Computed values

diamond cubic Si (Fd-3m), Bi on Si's site next to interstitial Cl | HSE (remark: shallow levels aren't counted) | lowest stable charge state 0 e
cubic calcium fluoride (CaF₂) (Fm3̄m), V_Ca–Hᵢ center | HSE (remark: v_Ca–H_i(-3) may not be converged; shallow levels aren't counted) | lowest stable charge state -3 e